{"compound": "monoclinic ZrO2", "space_group": "P21/c", "system": "Ge on Zr's site next to Mg on Zr's site", "method": "HSE06", "remark": "the host may rearrange around Ge_Zr–Mg_Zr(0)", "(0/2−) CTL above the VBM [eV]": 1.60, "(0/2−) CTL below the CBM [eV]": 3.61}
{"compound": "CaCuAl", "space_group": "Pnma", "method": "r2SCAN", "Bader partial charge averaged over Ca sites [e]": 1.32, "Bader partial charge averaged over Cu sites [e]": -1.63, "Bader partial charge averaged over Al sites [e]": 0.31}
{"compound": "Zr2Rh", "space_group": "Cmcm", "method": "r2SCAN", "μ0M [T]": 0.030, "spin polarization at the Fermi level [%]": -10}
{"compound": "Fe1 Gd1 H6 Na1", "space_group": "F-43m, #216", "method": "r2SCAN", "modulus of rigidity (G) [GPa]": 50.6, "E-modulus [GPa]": 123, "Poisson's ratio": 0.22, "mass per unit volume [g cm⁻³]": 5.02, "bulk modulus −V(∂P/∂V) [GPa]": 72.7, "universal anisotropy factor AU": 0.02}
{"compound": "CuSn2SeS3", "space_group": "R-3m", "method": "MGGAC", "electronic DOS in a window of about ±0.4 eV centered on the Fermi energy [states/eV per atom]": 0.354}
{"compound": "Ag2 In1 La5", "space_group": "I4/mcm, #140", "method": "r2SCAN", "Ag–Ag nearest-neighbor distance [Å]": 3.11, "nearest-neighbour La–Ag distance [Å]": 3.22, "nearest-neighbour La–In distance [Å]": 3.44}
{"compound": "CoPd2", "space_group": "I4/mmm", "method": "PBEsol", "resistivity ρ at 300 K [μΩ cm]": 3.1}
{"compound": "Hf3Pt3Sb4", "space_group": "I-43d", "method": "r2SCAN", "electric field gradient (EFG) Vzz at hafnium nuclei [×10²¹ V/m²]": 7.15, "Hf quadrupolar asymmetry parameter ηQ": 0.00, "Hf quadrupolar coupling magnitude [MHz]": 582, "highest Hf NQR frequency [MHz]": 125, "electric field gradient (EFG) Vzz at antimony nuclei [×10²¹ V/m²]": -16.0, "Sb quadrupolar asymmetry parameter ηQ": 0.00}
{"compound": "SrPt2In5", "space_group": "Immm", "method": "r2SCAN", "DOS at the Fermi level (SOC included) [per eV per atom]": 0.28}
{"compound": "As1 Ga1 Te1 Zn1", "space_group": "P-3m1, #164", "method": "r2SCAN+rVV10", "bulk modulus K [GPa]": 33}
{"compound": "AgInP2Se6", "space_group": "P-31c", "method": "r2SCAN+rVV10", "electric field gradient (EFG) Vzz at silver nuclei [×10²¹ V/m²]": -2.22, "Ag quadrupolar asymmetry parameter ηQ": 0.00, "electric field gradient (EFG) Vzz at indium nuclei [×10²¹ V/m²]": -2.27, "In quadrupolar asymmetry parameter ηQ": 0.00, "In quadrupolar coupling magnitude [MHz]": 42.3, "highest In NQR frequency [MHz]": 7.05}
{"compound": "Mg2Ti", "space_group": "P-3m1", "method": "r2SCAN", "Drude plasma energy ħΩ_p [eV]": 3.50, "r.m.s. Fermi speed [×10⁵ m/s]": 4.41, "resistivity–mean free path product (ρλ) [×10⁻¹⁶ Ω m²]": 19.5, "minimum plasma frequency [eV]": 1.24, "highest plasma frequency ωp in any direction [eV]": 4.20, "resistivity–mean free path product along the best axis [×10⁻¹⁶ Ω m²]": 13.8}
{"compound": "GaTaO4", "space_group": "I41md", "system": "holes", "method": "HSE06 + SOC", "absolute Seebeck coefficient S(T = 900 K) at doping level N = 1e+18 cm⁻³ [μV/K]": 714, "absolute Seebeck coefficient S(T = 900 K) at doping level N = 1e+19 cm⁻³ [μV/K]": 516, "absolute Seebeck coefficient S(T = 900 K) at doping level N = 1e+20 cm⁻³ [μV/K]": 320, "absolute Seebeck coefficient S(T = 900 K) at doping level N = 1e+21 cm⁻³ [μV/K]": 142}
{"compound": "bixbyite In2O3", "space_group": "Ia-3", "system": "N on O's site next to Ti on In's site", "method": "r2SCAN", "remark": "N_O–Ti_In(+5) may not be converged", "pair binding energy for N_O^4+ + Ti_In^1+ -> (N_O-Ti_In)^5+ (> 0 is attractive) [eV]": -1.17}
{"compound": "(1 1 0)-oriented Al1 Mo1 surface", "space_group": "Fd-3m, #227", "system": "8.7-Å-thick slab", "method": "LDA", "electronic DOS in a window of about ±0.2 eV centered on the Fermi energy [states/eV per atom]": 0.648}
{"compound": "O8 V3 Zn2", "space_group": "C2/m, #12", "system": "Sb_V (site 1 of 2), 1-in-6 replacement", "method": "HSEsol", "theoretical widest band gap in the vicinity of the Fermi level [eV]": 1.851, "theoretical occupied-unoccupied gap [eV]": 1.851, "net spin magnetization integrated over the cell [Bohr magnetons]": 2, "max. atomic spin moment ms [Bohr magnetons]": 1.598}
{"compound": "Pt3Fe/ZrO2 interface", "method": "r2SCAN", "remark": "a learned potential made the glass", "Φm,vac (separated metal slab) [eV]": 5.220, "unrelaxed interfacial separation energy per unit area [J m-2]": 1.686}
{"compound": "Au2 Co1 Mo2 Te5", "space_group": "P21/m, #11", "method": "r2SCAN+rVV10", "remark": "the magnetic order is undecided", "maximum atomic magnetic moment μ_max [Bohr magnetons]": 2.31, "μ0M [T]": 0.00, "abs((N_↑ − N_↓)/(N_↑ + N_↓)) at EF [%]": 0.00, "energy of the lowest non-ferromagnetic order relative to the ferromagnetic state [meV per magnetic atom]": -7}
{"compound": "Ca2Pt2AlSn3", "space_group": "Cm", "method": "r2SCAN", "CIELAB lightness L*": 77, "a*": 2, "b* value": -1, "chroma in the CIE L*a*b* colour space": 2}
{"compound": "Np2BrCl5", "space_group": "Pm", "method": "HSE06", "theoretical minimum direct band gap [eV]": 3.76}
{"compound": "SrMo0.5Cr0.5O4", "space_group": "I41/a, #88", "system": "configurationally random alloy", "method": "HSE06", "theoretical band gap in the presence of spin-orbit coupling [eV]": 4.09, "theoretical minimum direct band gap [eV]": 4.10, "theoretical bowing parameter b of the energy gap [eV]": 2.02}
{"compound": "O4 Se1 Te1", "space_group": "Cc, #9", "method": "r2SCAN", "barrier height for polarisation switching, upper bound [meV atom⁻¹]": 276, "upper limit on the depth of the polar energy well [meV atom⁻¹]": 260, "E_nonpolar − E_polar [meV atom⁻¹]": 260}
{"compound": "Rh1 S1 Sn1", "space_group": "P21/c, #14", "system": "Va_Sn", "method": "r2SCAN with HSE06 band edges", "(0/1−) CTL above the VBM [eV]": 0.23, "(0/1−) CTL below the CBM [eV]": 0.32}
{"compound": "Ag2 Al1 B1 O4", "space_group": "I-4, #82", "method": "r2SCAN", "Kurtz–Perry effective second-harmonic generation coefficient dKP [pm/V]": 4.23, "maximum SHG coefficient d for parallel pump and harmonic polarizations [pm/V]": 5.78, "nonlinear optical Miller delta δM [pm/V]": 0.133}